formula & space group & theory & real part of the dielectric function at 633 nm & imaginary relative permittivity (2nk) at 633 nm \\
\hline
YScIr₂ & P4/mmm & r²SCAN & -9.6 & 12 \\
BaCa₂LaPd & P4/mmm & r²SCAN & -4.1 & 13 \\